First-principles data

Task: estimate the r2SCAN+rVV10 result for the mercury gallium sulfide HgGa2S2 in R-3m.
Answer: formation energy -0.61 eV/atom